According to r2SCAN, the Ba-Pt-Zn compound Ba3Pt2Zn9 (Immm) has an electron occupation of the 5p subshell per barium atom of 6.0, an occupied Ba 5p band center relative to the Fermi level of -13.97 eV, an electron occupation of the 5d subshell per platinum atom of 9.4, an occupied Pt 5d band center relative to the Fermi level of -3.02 eV, an electron occupation of the 3d subshell per zinc atom of 10 and an occupied Zn 3d band center relative to the Fermi level of -7.45 eV. According to r2SCAN, the Pt-Cu-Al compound Pt12Cu3Al (P4/mmm) has a real part ε_1 of the complex permittivity for 633 nm light of -18 and an imaginary part of the dielectric function at 633 nm of 22.